Simulation summary

- GaO₉P₃ in Cc: r2SCAN meta-GGA number of electrons in occupied 4s states per Ga atom 0.5, DOS-weighted average of E − E_VBM over occupied Ga 4s states -7.58 eV, number of electrons in occupied 4p states per Ga atom 0.8, DOS-weighted average of E − E_VBM over occupied Ga 4p states -5.34 eV, number of electrons in occupied 3p states per P atom 1.1, DOS-weighted average of E − E_VBM over occupied P 3p states -5.87 eV
- C20H22CuO4 in P-1: r²SCAN+rVV10 number of electrons in occupied 3d states per Cu atom 9.2, DOS-weighted average of E − E_VBM over occupied Cu 3d states -2.35 eV, number of electrons in occupied 1s states per H atom 0.7, DOS-weighted average of E − E_VBM over occupied H 1s states -5.41 eV, number of electrons in occupied 2p states per C atom 2.8, DOS-weighted average of E − E_VBM over occupied C 2p states -5.35 eV
- K3IrBr6 in P21/c: r²SCAN+rVV10 number of electrons in occupied 3p states per K atom 6.0, DOS-weighted average of E − E_VBM over occupied K 3p states -12.91 eV, number of electrons in occupied 5d states per Ir atom 7.6, DOS-weighted average of E − E_VBM over occupied Ir 5d states -1.98 eV, number of electrons in occupied 4p states per Br atom 5.5, DOS-weighted average of E − E_VBM over occupied Br 4p states -2.35 eV
- STe₂Y₃ in C2/m: r²SCAN+rVV10 number of electrons in occupied 4d states per Y atom 2.2, number of electrons in occupied 5s states per Te atom 1.6, DOS-weighted average of E − E_F over occupied Te 5s states -12.69 eV, number of electrons in occupied 5p states per Te atom 4.5, DOS-weighted average of E − E_F over occupied Te 5p states -4.31 eV, number of electrons in occupied 3p states per S atom 4.5
- yttrium bismuth selenide (Y₃Bi₂Se) in P3̄m1: r²SCAN+rVV10 number of electrons in occupied 4d states per Y atom 2.0, number of electrons in occupied 6s states per Bi atom 1.6, DOS-weighted average of E − E_F over occupied Bi 6s states -11.27 eV, number of electrons in occupied 6p states per Bi atom 3.9, DOS-weighted average of E − E_F over occupied Bi 6p states -2.71 eV, number of electrons in occupied 4p states per Se atom 4.6
- Ni-In-Al compound Ni₁₅InAl₄ in P4/mmm: r2SCAN meta-GGA number of electrons in occupied 3d states per Ni atom 8.9, DOS-weighted average of E − E_F over occupied Ni 3d states -2.00 eV, number of electrons in occupied 5s states per In atom 1.3, DOS-weighted average of E − E_F over occupied In 5s states -6.75 eV, number of electrons in occupied 5p states per In atom 2.4, DOS-weighted average of E − E_F over occupied In 5p states -4.17 eV
- Ti-Mo-In compound Ti₄MoIn₃ in P4/mmm: r2SCAN meta-GGA number of electrons in occupied 3d states per Ti atom 2.9, DOS-weighted average of E − E_F over occupied Ti 3d states -1.50 eV, number of electrons in occupied 4d states per Mo atom 5.5, DOS-weighted average of E − E_F over occupied Mo 4d states -2.01 eV, number of electrons in occupied 5s states per In atom 1.1, DOS-weighted average of E − E_F over occupied In 5s states -6.31 eV
- palladium iridium vanadium sulfide (PdIrVS₄) in Imma: r2SCAN meta-GGA number of electrons in occupied 3p states per S atom 4.5, DOS-weighted average of E − E_F over occupied S 3p states -4.26 eV
- zirconium tin oxide (Zr₃SnO₈) in P4̄3m: r2SCAN meta-GGA number of electrons in occupied 4d states per Zr atom 1.7, DOS-weighted average of E − E_VBM over occupied Zr 4d states -2.99 eV, number of electrons in occupied 5s states per Sn atom 0.6, DOS-weighted average of E − E_VBM over occupied Sn 5s states -5.93 eV, number of electrons in occupied 5p states per Sn atom 0.9, DOS-weighted average of E − E_VBM over occupied Sn 5p states -3.71 eV
- Y-Pd-In compound Y₃Pd₄In₂ in C2/m: r2SCAN meta-GGA number of electrons in occupied 5p states per In atom 2.4, DOS-weighted average of E − E_F over occupied In 5p states -2.56 eV
- C₁₂H₁₂HgI₂N₂ in P1̄: r²SCAN+rVV10 number of electrons in occupied 2p states per N atom 3.5, DOS-weighted average of E − E_VBM over occupied N 2p states -4.45 eV, number of electrons in occupied 1s states per H atom 0.7, DOS-weighted average of E − E_VBM over occupied H 1s states -5.53 eV, number of electrons in occupied 5d states per Hg atom 10, DOS-weighted average of E − E_VBM over occupied Hg 5d states -5.69 eV
- magnesium cobalt iridium boride (Mg₂CoIr₅B₂) in P4/mbm: r2SCAN meta-GGA number of electrons in occupied 3d states per Co atom 7.5, DOS-weighted average of E − E_F over occupied Co 3d states -3.61 eV, number of electrons in occupied 5d states per Ir atom 8.1, DOS-weighted average of E − E_F over occupied Ir 5d states -3.25 eV, number of electrons in occupied 2p states per B atom 2.7, DOS-weighted average of E − E_F over occupied B 2p states -5.31 eV
- cesium yttrium plutonium telluride (Cs₃Y₂PuTe₆) in C2/m: r²SCAN+rVV10 number of electrons in occupied 5s states per Te atom 1.7, DOS-weighted average of E − E_VBM over occupied Te 5s states -10.47 eV, number of electrons in occupied 5p states per Te atom 4.8, DOS-weighted average of E − E_VBM over occupied Te 5p states -1.93 eV
- Au₂CNNb₄ in P3̄m1: r2SCAN meta-GGA number of electrons in occupied 4d states per Nb atom 4.0, DOS-weighted average of E − E_F over occupied Nb 4d states -3.13 eV, number of electrons in occupied 5d states per Au atom 9.5, DOS-weighted average of E − E_F over occupied Au 5d states -4.71 eV, number of electrons in occupied 2p states per C atom 3.2, DOS-weighted average of E − E_F over occupied C 2p states -4.57 eV
- AsNaO₅Pu in C2/c: r²SCAN+U number of electrons in occupied 6d states per Pu atom 1.4, DOS-weighted average of E − E_VBM over occupied Pu 6d states -4.05 eV, number of electrons in occupied 5f states per Pu atom 4.8, DOS-weighted average of E − E_VBM over occupied Pu 5f states -1.41 eV, number of electrons in occupied 4s states per As atom 0.5, DOS-weighted average of E − E_VBM over occupied As 4s states -9.35 eV
- La-Zn-Al compound La₈Zn₂Al in C2/m: r2SCAN meta-GGA number of electrons in occupied 5d states per La atom 2.4, DOS-weighted average of E − E_F over occupied La 5d states -1.16 eV, number of electrons in occupied 4f states per La atom 0.1, DOS-weighted average of E − E_F over occupied La 4f states -0.77 eV, number of electrons in occupied 3d states per Zn atom 9.9, DOS-weighted average of E − E_F over occupied Zn 3d states -7.17 eV
- hafnium copper indium nitride (Hf₄CuInN₂) in P6̄m2: r2SCAN meta-GGA number of electrons in occupied 5p states per In atom 2.2, DOS-weighted average of E − E_F over occupied In 5p states -3.02 eV, number of electrons in occupied 2p states per N atom 4.0, DOS-weighted average of E − E_F over occupied N 2p states -5.67 eV
- potassium tantalum sulfide (K₄Ta₂S₁₁) in P1̄: r²SCAN+rVV10 number of electrons in occupied 3p states per K atom 6.0, DOS-weighted average of E − E_VBM over occupied K 3p states -13.20 eV, number of electrons in occupied 5d states per Ta atom 3.7, number of electrons in occupied 3p states per S atom 4.5, DOS-weighted average of E − E_VBM over occupied S 3p states -2.71 eV
- cesium rubidium calcium bromide (CsRbCaBr₄) in I4mm: r²SCAN+rVV10 number of electrons in occupied 5p states per Cs atom 6.0, DOS-weighted average of E − E_VBM over occupied Cs 5p states -6.50 eV, number of electrons in occupied 4p states per Rb atom 6.0, DOS-weighted average of E − E_VBM over occupied Rb 4p states -9.29 eV, number of electrons in occupied 4p states per Br atom 5.8, DOS-weighted average of E − E_VBM over occupied Br 4p states -0.93 eV
- C₈H₂₁NO₃Se in P1̄: r²SCAN+rVV10 number of electrons in occupied 2p states per N atom 3.1, DOS-weighted average of E − E_VBM over occupied N 2p states -6.91 eV, number of electrons in occupied 4p states per Se atom 2.2, DOS-weighted average of E − E_VBM over occupied Se 4p states -4.38 eV
- C8H12F6N4O6S2Zn in P-1: r²SCAN+rVV10 number of electrons in occupied 3d states per Zn atom 9.9, DOS-weighted average of E − E_VBM over occupied Zn 3d states -4.60 eV, number of electrons in occupied 2p states per C atom 2.4, DOS-weighted average of E − E_VBM over occupied C 2p states -5.19 eV, number of electrons in occupied 2p states per O atom 4.9, DOS-weighted average of E − E_VBM over occupied O 2p states -3.54 eV
- YbBiGeO5 in Pbca: r2SCAN meta-GGA number of electrons in occupied 5d states per Yb atom 1.1, DOS-weighted average of E − E_VBM over occupied Yb 5d states -3.05 eV, number of electrons in occupied 4f states per Yb atom 13, DOS-weighted average of E − E_VBM over occupied Yb 4f states -1.23 eV, number of electrons in occupied 6s states per Bi atom 1.7, DOS-weighted average of E − E_VBM over occupied Bi 6s states -7.90 eV
- europium nickel manganese oxide (Eu₂NiMnO₆) in P2₁/c: r²SCAN+U number of electrons in occupied 5d states per Eu atom 1.1, DOS-weighted average of E − E_VBM over occupied Eu 5d states -3.38 eV, number of electrons in occupied 4f states per Eu atom 6.2, DOS-weighted average of E − E_VBM over occupied Eu 4f states -1.17 eV, number of electrons in occupied 3d states per Ni atom 8.2, DOS-weighted average of E − E_VBM over occupied Ni 3d states -2.97 eV
- potassium sodium technetium oxide (KNa₃TcO₅) in C2/m: r2SCAN meta-GGA number of electrons in occupied 3p states per K atom 5.9, DOS-weighted average of E − E_VBM over occupied K 3p states -13.85 eV, number of electrons in occupied 4d states per Tc atom 4.4, DOS-weighted average of E − E_VBM over occupied Tc 4d states -5.83 eV, number of electrons in occupied 2p states per O atom 5.0, DOS-weighted average of E − E_VBM over occupied O 2p states -3.72 eV
- yttrium silver telluride (YAgTe₂) in P2₁/c: r²SCAN+rVV10 number of electrons in occupied 4d states per Ag atom 9.9, DOS-weighted average of E − E_VBM over occupied Ag 4d states -4.10 eV, number of electrons in occupied 4d states per Y atom 1.9, number of electrons in occupied 5s states per Te atom 1.7, DOS-weighted average of E − E_VBM over occupied Te 5s states -10.96 eV, number of electrons in occupied 5p states per Te atom 4.7
- Pd-Au-Bi compound Pd₅Au₆Bi in Immm: r2SCAN meta-GGA number of electrons in occupied 6p states per Bi atom 3.1, DOS-weighted average of E − E_F over occupied Bi 6p states -4.45 eV
- C₁₆H₁₄N₂O₄ in P1̄: r²SCAN+rVV10 number of electrons in occupied 2p states per C atom 2.7, DOS-weighted average of E − E_VBM over occupied C 2p states -4.70 eV, number of electrons in occupied 1s states per H atom 0.7, DOS-weighted average of E − E_VBM over occupied H 1s states -5.69 eV, number of electrons in occupied 2p states per O atom 4.7, DOS-weighted average of E − E_VBM over occupied O 2p states -3.19 eV
- Ce-Y-Pt compound CeYPt₂ in Amm2: r2SCAN meta-GGA number of electrons in occupied 5d states per Ce atom 2.3, DOS-weighted average of E − E_F over occupied Ce 5d states -2.85 eV, number of electrons in occupied 4f states per Ce atom 1.1, DOS-weighted average of E − E_F over occupied Ce 4f states -0.59 eV, number of electrons in occupied 4d states per Y atom 1.9, DOS-weighted average of E − E_F over occupied Y 4d states -2.57 eV
- Sr2CuO2IBr in I4mm: r²SCAN+U+rVV10 number of electrons in occupied 4p states per Br atom 5.7, DOS-weighted average of E − E_VBM over occupied Br 4p states -2.16 eV
- As₂BaO₁₀V₂ in Cc: r²SCAN+U number of electrons in occupied 5p states per Ba atom 5.9, DOS-weighted average of E − E_VBM over occupied Ba 5p states -11.42 eV, number of electrons in occupied 3d states per V atom 3.0, DOS-weighted average of E − E_VBM over occupied V 3d states -3.02 eV, number of electrons in occupied 4s states per As atom 0.5, DOS-weighted average of E − E_VBM over occupied As 4s states -9.76 eV
- Mn-Co-Ga compound Mn₅Co₆Ga in Cmmm: r2SCAN meta-GGA number of electrons in occupied 4p states per Ga atom 2.8, DOS-weighted average of E − E_F over occupied Ga 4p states -3.68 eV
- C₂Ce₅Cl₉ in P1̄: r²SCAN+U number of electrons in occupied 5d states per Ce atom 1.6, number of electrons in occupied 4f states per Ce atom 1.2, DOS-weighted average of E − E_VBM over occupied Ce 4f states -0.34 eV, number of electrons in occupied 2p states per C atom 3.0, DOS-weighted average of E − E_VBM over occupied C 2p states -2.37 eV, number of electrons in occupied 3p states per Cl atom 5.4